Calculated properties

| formula | symmetry | method | result |
|---|---|---|---|
| CaCu₂Ga₂ | P4/nmm, #129 | r2SCAN | unscreened Drude plasma energy 5.98 eV; smallest eigenvalue of the unscreened plasma frequency tensor 4.48 eV; lowest plasmon energy 13.20 eV; plasmonic figure of merit −ε′/ε″ at 633 nm 1.1; solar absorptance of an opaque sample 25 %; daylight transmittance of a 10 nm film 32 % |
| La₆PSe₃S₂ | C2/m, #12 | r2SCAN+rVV10 | unscreened Drude plasma energy 3.77 eV; smallest eigenvalue of the unscreened plasma frequency tensor 3.08 eV; lowest plasmon energy 2.00 eV; width of the transparent window on the high-energy side of the plasmon 0.00 eV; plasmonic figure of merit −ε′/ε″ at 633 nm 0.19; solar absorptance of an opaque sample 48 % |
| ordered AuGa₁.₅Al₀.₅ | P-4m2, #115 | r2SCAN | unscreened Drude plasma energy 7.48 eV; smallest eigenvalue of the unscreened plasma frequency tensor 7.26 eV; lowest plasmon energy 14.83 eV; plasmonic figure of merit −ε′/ε″ at 633 nm 0.35; solar absorptance of an opaque sample 28 %; daylight transmittance of a 10 nm film 24 % |
| Sr₃Pd₂Au₂Ge₄ | Immm, #71 | r2SCAN | unscreened Drude plasma energy 4.03 eV; smallest eigenvalue of the unscreened plasma frequency tensor 3.73 eV; lowest plasmon energy 12.64 eV; plasmonic figure of merit −ε′/ε″ at 633 nm 0.35; solar absorptance of an opaque sample 42 % |
| Y₄RhAu₃ | P4/mmm, #123 | r2SCAN | unscreened Drude plasma energy 5.30 eV; smallest eigenvalue of the unscreened plasma frequency tensor 5.10 eV; lowest plasmon energy 11.35 eV; plasmonic figure of merit −ε′/ε″ at 633 nm 0.68; solar absorptance of an opaque sample 38 %; daylight transmittance of a 10 nm film 55 % |
| Y₆Te₂Se | C2/m, #12 | r2SCAN+rVV10 | unscreened Drude plasma energy 2.11 eV; smallest eigenvalue of the unscreened plasma frequency tensor 1.47 eV; lowest plasmon energy 14.43 eV; plasmonic figure of merit −ε′/ε″ at 633 nm 0.00; solar absorptance of an opaque sample 51 %; daylight transmittance of a 10 nm film 36 % |
| Zr5Ge2As | I4/mcm | r2SCAN | unscreened Drude plasma energy 2.62 eV; smallest eigenvalue of the unscreened plasma frequency tensor 1.84 eV; lowest plasmon energy 17.72 eV; solar absorptance of an opaque sample 48 %; daylight transmittance of a 10 nm film 29 %; bandwidth of hyperbolic dispersion 0.00 eV |
| YIr | Pnma | r2SCAN | unscreened Drude plasma energy 1.98 eV; smallest eigenvalue of the unscreened plasma frequency tensor 1.24 eV; lowest plasmon energy 9.68 eV; solar absorptance of an opaque sample 42 %; daylight transmittance of a 10 nm film 19 %; bandwidth of hyperbolic dispersion 0.00 eV |